Formula; Symmetry; Functional; Remark; Result
CuSe3Br; Pmna; RPBE; it relaxed far from the starting structure; "unit cell volume 630.8 Å³; number of formula units Z 4"
GdAu2Mg; Fm-3m; PET-OMat-S (machine-learned potential); -; "cell volume 341.7 Å³; number of atoms in the cell 16"
SrRhZnIn; R3m; r2SCAN+D3(BJ); -; "cell volume (hexagonal axes) 286.0 Å³; number of atoms in the cell 12"
Mn3As2O8; P-1; r²SCAN; not the ground state; "volume of the conventional unit cell 167.8 Å³; number of formula units Z 1; volume per atom 12.91 Å³"